First-principles data

Fe2Co5 (space group P-1) by r2SCAN → shear modulus 108 GPa, Young's modulus 275 GPa, Poisson's coefficient ν 0.27, ρ 8.61 g/cm^3, modulus of hydrostatic compression 201 GPa, universal anisotropy index A^U 0.86
Ag2GaSnTe4 (space group Fmm2) by r2SCAN+rVV10 → shear modulus 11.0 GPa, Young's modulus 30.1 GPa, Poisson's coefficient ν 0.38, ρ 5.86 g/cm^3, modulus of hydrostatic compression 37.7 GPa, universal anisotropy index A^U 1.1